Crystal  Space group  Case  Functional  Result
LaTiAl4  P6/mmm  (11-20) surface, 4.5 Å film  DFT (PBEsol)  average nearest-neighbor distance 2.787 angstrom; distance between the top and bottom atomic planes of the slab 2.441 angstrom; shortest interatomic distance 2.663 angstrom
Al1 N2 Sc1  P-4m2  (100) in-plane biaxial strain of +1.5%, no out-of-plane cell relaxation  DFT (PBEsol)  average nearest-neighbor distance 1.985 angstrom; minimum distance from Al to its nearest neighbors 1.946 angstrom; first-shell Al bond distance (max.) 1.961 angstrom
ZnSnO3 (zinc metastannate)  R-3  cell parameters taken from ZnGeO3  DFT (PBEsol)  average nearest-neighbor distance 1.931 angstrom; ⟨dNN⟩ (Sn site, 6-fold coordination) 2.015 angstrom
Ge1 Sb2 Se4 (10-11) surface  R-3m  3.5 Å thick  DFT (PBE)  average nearest-neighbor distance 2.621 angstrom; distance between the top and bottom atomic planes of the slab 2.713 angstrom; shortest interatomic distance 2.534 angstrom
monoclinic InGaO3 (1 0 0) surface  -  12.7 Å thick  DFT (PBEsol)  average nearest-neighbor distance 1.906 angstrom; distance between the top and bottom atomic planes of the slab 10.62 angstrom; shortest interatomic distance 1.822 angstrom
Al1 C1 Ti1 W1  P63mc  cell parameters taken from TiWRuC  DFT (PBEsol)  average nearest-neighbor distance 2.230 angstrom; ⟨dNN⟩ (Al site, 12-fold coordination) 2.836 angstrom
NbWSe4  Cm  sheet, 1 layer  PBE+D3(BJ)  average nearest-neighbor distance 2.552 angstrom; thickness t measured between outermost atomic centres 3.438 angstrom; unit-cell parameter a 3.367 angstrom; length of lattice vector b 5.826 angstrom
HgZnSe2  P3m1  (11-20) surface, 4.1 Å film  DFT (PBEsol)  average nearest-neighbor distance 2.421 angstrom; distance between the top and bottom atomic planes of the slab 2.718 angstrom; shortest interatomic distance 2.370 angstrom
Mo3 N4 Ru1  P-6m2  cell parameters taken from TaMo3N4  DFT (r2SCAN)  average nearest-neighbor distance 2.116 angstrom; ⟨dNN⟩ (Ru site, 6-fold coordination) 2.284 angstrom
CsSbF6 (cesium hexafluoroantimonate)  R-3  cell parameters taken from CsBrF6  DFT (PBEsol)  average nearest-neighbor distance 2.059 angstrom; ⟨dNN⟩ (Sb site, 6-fold coordination) 1.910 angstrom
OsS2  Pa-3  on the lattice of FeS2  DFT (PBEsol)  average nearest-neighbor distance 2.149 angstrom; ⟨dNN⟩ (Os site, 6-fold coordination) 2.234 angstrom
Si3C5  -  sheet, -1.6% biaxial strain in its plane  DFT (PBE)  average nearest-neighbor distance 1.579 angstrom; thickness t measured between outermost atomic centres 3.267 angstrom; minimum distance from C to its nearest neighbors 1.370 angstrom; first-shell C bond distance (max.) 1.697 angstrom